tetragonal AmTe2O5Br in I4/mmm; r2SCAN+rVV10 shifted to the HSE06 gap; n(E ⊥ c) at 589 nm: 2.33; refractive index along the c axis at 589 nm: 2.17
tetragonal SnBe2GeP4 in I-4; r²SCAN; K0: 84 GPa
orthorhombic PtLuGe in Pnma; r²SCAN; imaginary part of the dielectric constant due to interband transitions at 0.5 eV: 30; imaginary part of the dielectric constant due to interband transitions at 0.75 eV: 23; imaginary part of the dielectric constant due to interband transitions at 1 eV: 21; imaginary part of the dielectric constant due to interband transitions at 1.25 eV: 16; imaginary part of the dielectric constant due to interband transitions at 1.5 eV: 18; imaginary part of the dielectric constant due to interband transitions at 2 eV: 14
berlinite (aluminum phosphate) in P3121, Ti replacing Al (Ti_Al), at the defect's most favorable μ limit; r2SCAN with HSE06 band edges; formation energy at the VBM for charge state +1: -3.04 eV; formation energy at the VBM for charge state -1: 7.32 eV; formation energy at the VBM for charge state -2: 13.99 eV